Computed values

crystal & space group & method & remark & result \\
\hline
Rb$_3$Sc$_2$TiTe$_6$ & C2/m, #12 & r2SCAN+rVV10 & - & average spin moment per Ti atom including induced moments 1 Bohr magnetons \\
Ca$_2$EuBi$_2$ & P-3m1, #164 & r2SCAN+U & - & average spin moment per Eu atom including induced moments 6.96 Bohr magnetons \\
NaCrSnS4 & Pm & r²SCAN & - & average spin moment per Cr atom including induced moments 3 Bohr magnetons \\
Y$_2$Mg$_2$In & Cmmm, #65 & r²SCAN & - & average spin moment per Y atom including induced moments 0.77 Bohr magnetons \\
K3AgMnCl6 & R-3c & r2SCAN+U+rVV10 & - & average spin moment per Mn atom including induced moments 5 Bohr magnetons \\
Sc$_2$CoSi$_2$ & Pbam, #55 & r²SCAN & - & average spin moment per Co atom including induced moments 0.45 Bohr magnetons \\
CuPdP$_2$O$_7$ & C2/c, #15 & r2SCAN+U & Some of its fitted couplings may be false, so none of these values can be relied on & average spin moment per Cu atom including induced moments 1 Bohr magnetons \\
CsGd$_2$F$_7$ & Cmmm, #65 & r²SCAN & - & average spin moment per Gd atom including induced moments 7 Bohr magnetons \\
Ca$_2$CuFeO$_3$Se & P4/nmm, #129 & r²SCAN & - & average spin moment per Fe atom including induced moments 4.8 Bohr magnetons \\
VOs & Pm-3m, #221 & r²SCAN & - & average spin moment per V atom including induced moments 0.73 Bohr magnetons \\
C$_{10}$H$_8$MnN$_6$O$_4$S$_2$ & P-1, #2 & r2SCAN+rVV10 & - & average spin moment per Mn atom including induced moments 5 Bohr magnetons \\
Sr$_3$EuHf$_4$O$_{12}$ & Pm, #6 & r2SCAN+U & - & average spin moment per Eu atom including induced moments 6.99 Bohr magnetons \\
NaCoZr$_2$F$_{11}$ & C2/m, #12 & r2SCAN+U & - & average spin moment per Co atom including induced moments 3 Bohr magnetons \\
Y12Ni6Si & Im-3 & r²SCAN & - & average spin moment per Ni atom including induced moments 0.24 Bohr magnetons \\
MgCoSnF$_6$ & P312, #149 & r2SCAN+U & - & average spin moment per Co atom including induced moments 3 Bohr magnetons \\
BaNi2(PO4)2 & R-3 & r2SCAN+U & - & average spin moment per Ni atom including induced moments 2 Bohr magnetons \\
ScZrF6 & Fm-3m & r²SCAN & - & average spin moment per Zr atom including induced moments 1 Bohr magnetons \\
vanadium dioxide(M1) & - & r2SCAN+U & - & average spin moment per V atom including induced moments 1 Bohr magnetons \\
Cs$_2$RhOCl$_5$ & Cmcm, #63 & r2SCAN+rVV10 & - & average spin moment per Rh atom including induced moments 2 Bohr magnetons \\
AgCrSnS$_4$ & Imma, #74 & r²SCAN & - & average spin moment per Cr atom including induced moments 3 Bohr magnetons \\
C14H12F2MnO6 & P21/c & r2SCAN+rVV10 & - & average spin moment per Mn atom including induced moments 5 Bohr magnetons \\
CaPd(CO3)2 & R-3 & r²SCAN & - & average spin moment per Pd atom including induced moments 2 Bohr magnetons \\